Calculated properties

1. BeRe2 (I4/mcm): r2SCAN meta-GGA energy of formation -0.30 eV/atom
2. Pt4SSe9V (P3m1): PET-OMat-S (machine-learned potential) (remark: doubtful: it includes the strain energy of another functional's geometry) energy of formation -0.43 eV/atom
3. CInNb2 (R3m): GGA-PBEsol energy of formation -0.52 eV/atom
4. Rb2CeNpS6 (Fm-3m): r2SCAN+rVV10 energy of formation -1.56 eV/atom
5. SSe5SiSn2 (P3m1): revTPSS (remark: doubtful: it includes the strain energy of another functional's geometry) energy of formation -0.36 eV/atom
6. ordered GaTe0.25Se0.75 (Cm): rev-vdW-DF2 energy of formation -0.49 eV/atom
7. Ca2Zn2Si3 (Cmcm): r2SCAN meta-GGA energy of formation -0.40 eV/atom
8. PdRuZn2 (P4/mmm): GGA-PBEsol energy of formation -0.20 eV/atom
9. C24H36N10Ni (P-1): r2SCAN+rVV10 energy of formation -0.07 eV/atom
10. BCuF5 (C2/c): r2SCAN meta-GGA energy of formation -2.53 eV/atom
11. CGe5Si5Sn (P3m1): HSE06 hybrid DFT (remark: doubtful: it includes the strain energy of another functional's geometry) energy of formation 0.28 eV/atom
12. K2Rb2Sb2Zn (R-3m): r2SCAN+rVV10 energy of formation -0.53 eV/atom
13. ordered Mg0.75Zn0.25Se0.5S0.5 (Cmm2), 1 + 1 superlattice: HSE06 hybrid DFT energy of formation -1.32 eV/atom
14. Ca6Mn8O23Sr2 (Pmm2): r2SCAN+U energy of formation -2.52 eV/atom
15. CuO3Y (Pbcm): r2SCAN meta-GGA energy of formation -2.30 eV/atom
16. Br2HfI2 (Cmmm): rev-vdW-DF2 energy of formation -1.42 eV/atom
17. C2N4NbV5 (Amm2): optB86b-vdW (remark: doubtful: it includes the strain energy of another functional's geometry) energy of formation -0.84 eV/atom
18. F3LiPd (Immm): r2SCAN meta-GGA energy of formation -2.05 eV/atom
19. hexagonal ErSi2: DFT-LDA energy of formation -0.58 eV/atom
20. La2ZrTiSi2 (P-4m2): MACE-MPA-0 (machine-learned potential) energy of formation -0.60 eV/atom
21. CdI4Na2 (I-42m): HSE06 hybrid DFT energy of formation -1.17 eV/atom
22. Mg23S8Sb2Se15 (P1): HSEsol energy of formation -1.31 eV/atom
23. ordered Hf0.8Zr0.2Se2 (C2/m), ultrathin sheet, 1 layer: MS2 (remark: doubtful: it includes the strain energy of another functional's geometry) energy of formation -1.37 eV/atom
24. FeO6SnTi (P21/c): r2SCAN+U+rVV10 energy of formation -2.16 eV/atom